Crystal	Space group	Case	Theory	Remark	Result
Ga5Ir2	C2/c, No. 15	-3% uniaxial deformation along [010]	GGA-PBEsol	-	average volume per atom 15.7 A^3/atom
Sr3Pd6In2	Im-3m	-	r²SCAN	-	distance between the nearest palladium and indium atoms 2.72 Å; distance between the nearest strontium and palladium atoms 3.10 Å
Pt3Ti2Hf3	P63/mcm, No. 193	-	r²SCAN	-	net spin moment 0.00 μ_B/atom
InBiS2	P2, No. 3	-	r²SCAN+rVV10	-	average atomic basin volume of bismuth from Bader analysis 33.1 Å³; average atomic basin volume of indium from Bader analysis 14.7 Å³; average atomic basin volume of sulfur from Bader analysis 26.1 Å³
α2-Ti3Al (10-10) deposited on orthorhombic ZrTe5 (010)	-	-	r²SCAN+rVV10	-	ideal work of separation (W_sep) 1.95 J/m^2; minimum distance across the interface d_min 2.59 Å; CPD -0.82 eV
Pbcn W2C(010) on Pnma Fe3C(010)	-	-	r²SCAN+rVV10	-	ideal work of separation (W_sep) 5.43 J/m^2; minimum distance across the interface d_min 1.94 Å; CPD 0.15 eV
AlPt6Ta	P4/mmm, No. 123	-	r²SCAN	-	mean atoms-in-molecules (AIM) charge on Ta 1.89 e; mean atoms-in-molecules (AIM) charge on Pt -0.66 e; mean atoms-in-molecules (AIM) charge on Al 2.07 e
Li2AtBr	P3m1, No. 156	-	r²SCAN shifted to the HSE06 gap+SOC	-	absorption threshold for vertical transitions at α = 1 μm⁻¹ 3.43 eV; theoretical absorption onset energy minus bandgap 0.24 eV; absorption threshold for vertical transitions at α = 10 μm⁻¹ 5.03 eV; α_dir(589 nm) 0.00 per μm; limiting efficiency of a 0.5-micrometre-thick solar cell based on the direct absorption spectrum 1.7 %
CrTi3C2As2	P3m1, No. 156	(10-12) slab, TiAs termination above half a layer of C, TiAs and Ti	r²SCAN	-	vacuum work function 4.80 eV
GaCuPtRh	F-43m, No. 216	-	r²SCAN	-	distance between the nearest platinum and copper atoms 2.59 Å; distance between the nearest platinum and gallium atoms 2.59 Å; distance between the nearest rhodium and copper atoms 2.59 Å
Zr3TiN4	R-3m	neutral Ti vacancy, Ti-rich	r²SCAN	-	energy of formation with atoms fixed at their unrelaxed positions 4.20 eV
FeMn2Ge	F-43m, No. 216	-	MACE-MPA-0 (machine-learned potential)	-	lowest zone-center optical phonon frequency (negative if imaginary) 182.5 cm-1
Ti2MnSbO8	Cmmm, No. 65	-	r²SCAN+U	-	hull distance 7 meV atom⁻¹; density 5.11 g/cm^3; heat of formation with spin-orbit effects included -2.555 eV/atom
In3AgP2Te2	P-4m2, No. 115	-	r²SCAN+rVV10	-	hull distance 25 meV atom⁻¹; crystal binding energy relative to isolated atoms 3.22 eV/atom; density 5.47 g/cm^3; heat of formation with spin-orbit effects included -0.312 eV/atom
CaTiSi2O7	C2	-	r²SCAN shifted to the HSE06 gap	-	refractive index n (λ → ∞) 1.84; optical permittivity ε_opt 3.39; n at 589 nm 1.88; birefringence Δn at long wavelengths 0.047; birefringence at 589 nm 0.051; Abbe number Vd 32
VRe	R-3m	-	r²SCAN	-	formation energy per atom -0.01 eV/atom
ZnCo14Fe	Amm2, No. 38	-	r²SCAN	-	average atomic basin volume of iron from Bader analysis 10.8 Å³; average atomic basin volume of cobalt from Bader analysis 11.0 Å³; average atomic basin volume of zinc from Bader analysis 11.1 Å³
Zn3CdMgO5	R3m, No. 160	-	GGA-PBEsol	-	formation energy per atom -1.58 eV/atom
Ce3NaCs4Se8	R-3m, No. 166	-	r²SCAN+rVV10	-	average atomic basin volume of cesium from Bader analysis 38.3 Å³; average atomic basin volume of sodium from Bader analysis 9.8 Å³; average atomic basin volume of cerium from Bader analysis 20.4 Å³; average atomic basin volume of selenium from Bader analysis 39.3 Å³
Al8GaPd2	C2/m, No. 12	-	r²SCAN	-	dNN(Al–Al) 2.43 Å; distance between the nearest gallium and aluminum atoms 2.56 Å; distance between the nearest palladium and aluminum atoms 2.57 Å
YCu3Si2	Cmmm	-	PET-MAD-S 1.6 (machine-learned potential)	-	lowest zone-center optical phonon frequency (negative if imaginary) 84.24 cm-1
AuNaC2	P4/mmm, No. 123	-	GGA-PBEsol	-	bulk modulus B 52 GPa
Cmcm NiB(111) on P-1 Bi4O7(110)	-	-	r²SCAN+rVV10 with HSE06 band edges	this method failed a lab check: a barrier's change between two metals on one substrate	electron injection barrier 0.415 eV; hole injection barrier 1.68 eV
delafossite silver aluminate	R-3m, No. 166	biaxially strained by +2.4% in the (10-10) plane	r²SCAN	-	lowest zone-center optical phonon frequency (negative if imaginary) 98.13 cm-1; average high-frequency dielectric constant 5.390; isotropically averaged refractive index n(λ → ∞) 2.322